barium aluminum chloride (BaAlCl₅) [C2/c] by HSE06 -> theoretical minimum direct energy gap 6.06 eV, theoretical band gap with SOC 6.04 eV